First-principles data

r²SCAN with HSE06 band edges run on largely disordered HfPt on top of amorphous alumina, with 7 O/nm² at the interface (remark: a learned potential made the glass; doubtful) finished: hole barrier height = 4.284 eV
DFT (r2SCAN) run on GaHf₄N₃ in P6₃/mmc, no. 194 finished: net magnetic moment μ = 0.00 μB per atom
hybrid DFT (HSE06) run on Zn₂GaPN₄ in I4̄, no. 82 finished: electronic dielectric constant = 4.85, refractive index (RI) = 2.20, birefringence δ = 0.009, sub-bandgap reflectance = 0.141, electronic polarisability = 11.4 Å³ per formula unit
r²SCAN+rVV10 run on C₁₂H₂₀N₂O₆ in P1̄, no. 2 finished: mh* along [11̄0] = 2.2 m_0, hole eff. mass (13° from [111]) = 19 m_0, hole eff. mass (12° from [111̄]) = 33 m_0
r²SCAN+rVV10 with HSE06 band edges run on RbTi₂Br₉ in P2/c, no. 13, Ga atom occupying a Ti lattice site, chemical potentials set by the host's decomposition products finished: formation energy ΔEf with the Fermi level at the center of the bandgap = 1.70 eV
r²SCAN with HSE06 band edges run on BiMgVO₅ in P2₁/c, no. 14, H interstitial, in the growth environment that most promotes this defect finished: formation energy ΔEf with the Fermi level at the center of the bandgap = 0.44 eV
HSE12s run on WRu₃Al₂ in P4/mmm, no. 123 finished: calculated bandgap = 0.00 eV
DFT (r2SCAN) run on NbAuZn₄ in P6/mmm, no. 191 finished: ħω_p (intraband, unscreened) = 4.60 eV, lowest principal unscreened plasma frequency = 3.91 eV, lowest plasmon energy ħω_pl = 14.69 eV, solar absorptance of an opaque sample = 49 %, luminous transmittance of a 10 nm thick film = 34 %, hyperbolic bandwidth = 0.00 eV
DFT (r2SCAN) run on Ni3RhSe4 in P-43m finished: V/N = 18.1 Å3/atom
r²SCAN+rVV10 run on UH2I2 in P-3m1 finished: energy above hull (E_hull) = 22 meV atom⁻¹, E_coh = 3.53 eV atom⁻¹, mass density = 7.79 g/cm^3, ΔEf with SOC = -0.802 eV atom⁻¹
HSE06+SOC run on aluminum monoselenide in P6₃/mmc, no. 194, positive charge carriers (holes) finished: S at carrier concentration 1e+18 cm⁻³ and T = 900 K = 628 μV/K, S at carrier concentration 1e+19 cm⁻³ and T = 900 K = 429 μV/K, S at carrier concentration 1e+20 cm⁻³ and T = 900 K = 232 μV/K
DFT (r2SCAN) run on CrPdP in P-62m finished: volume scaling exponent of the magnetic moment = 0.72, K = 150 GPa
WC run on CsGaC₂S₆ in R3̄, no. 148 (remark: doubtful) finished: electron band mass = 0.57 m_0
DFT (r2SCAN) run on BaHfAs₂O₈ in C2/m, no. 12 finished: V/N = 15.8 Å3/atom
HSE06 with spin-orbit coupling where it matters, over all directions run on half-Heusler ScNiSb, carriers: electrons finished: electron band mass = 0.60 m_0
r²SCAN+rVV10 and r²SCAN run on Ba2Ca2BiSbS in I4mm finished: Fröhlich coupling constant α for electrons = 1.05, polaron binding energy E_pol (electron) = 18 meV, conduction-band polaron mass = 0.29 m_0, averaged LO-phonon energy ELO = 17 meV
r²SCAN+U run on NaLiWCl6 in P-31c finished: enthalpy of formation = -1.50 eV atom⁻¹
DFT (r2SCAN) run on ordered Ta₂.₅Nb₀.₅Ru₂ in C2/m, no. 12 finished: CIELAB lightness L* = 82, color coordinate a* = 0.00, CIELAB b* = 0.00, CIELAB chroma C* = 0.00
r²SCAN+SOC run on NbS2Br2 in P-1, holes finished: S at carrier concentration 1e+18 cm⁻³ and T = 300 K = 684 μV/K, S at carrier concentration 1e+19 cm⁻³ and T = 300 K = 486 μV/K, S at carrier concentration 1e+20 cm⁻³ and T = 300 K = 289 μV/K, S at carrier concentration 1e+21 cm⁻³ and T = 300 K = 102 μV/K
DFT (r2SCAN) run on BaPdPtAs₂ in I4/mmm, no. 139 finished: hyperbolic bandwidth = 0.00 eV, average interband contribution to Im(ε) in the 800–2500 nm range = 22
DFT (r2SCAN) run on YVPt₆ in P4/mmm, no. 123 finished: V-projected spin moment magnitude from a calculation with spin-orbit coupling = 1.40 μ_B
hybrid DFT (HSE06) run on Mg₃WN₄ in Pmn2₁, no. 31, interstitial N finished: charge-state transition level (−/3−) referenced to the VBM = 4.15 eV, charge-state transition level (−/3−) under the CBM = 0.68 eV
DFT (r2SCAN) run on Ni2RhSi6 in Immm finished: enthalpy of formation = -0.44 eV atom⁻¹
r²SCAN+rVV10 run on ordered Sn₀.₅Si₀.₅Se₂ in P4̄2c, no. 112 (remark: without LO-TO splitting) finished: highest optical phonon frequency at Γ = 465 cm⁻¹
DFT (r2SCAN) run on Ag₇AuF₁₂ in Immm, no. 71 finished: 4d-projected local density of states at the Fermi level per eV per silver atom = 0.36, 5d-projected local density of states at the Fermi level per eV per gold atom = 0.081, 2p-projected local density of states at the Fermi level per eV per fluorine atom = 0.11
DFT (r2SCAN) run on PbCuTe₂O₇ in Pbcm, no. 57 finished: calculated bandgap = 1.59 eV
r²SCAN+rVV10 run on Ba₃GdInS₆ in R3̄c, no. 167, temperature: 600 K finished: a-axis lattice thermal conductivity of a single 100 nm grain = 0.77 W/mK, intragrain lattice thermal conductivity along b for a grain size of 100 nm = 0.77 W/mK, phonon thermal conductivity in the c direction inside one 100 nm grain = 1.1 W/mK
DFT (r2SCAN) run on Sr2YIrO6 in P21/c finished: rigidity modulus = 59 GPa
DFT (r2SCAN) run on Nd2O2Se in P-3m1 finished: total (electronic + ionic) dielectric constant = 13.7
sX-LDA run on In2S3 in R-3c, (10-10) surface, 7.6 Å film finished: E_vac − E_CBM = 4.92 eV
DFT (r2SCAN) run on Y5Mg24 in I-43m finished: B0 = 42 GPa
hybrid DFT (HSE06) run on Cs₂K₂Au₂O in C2/m, no. 12 finished: calculated bandgap = 1.76 eV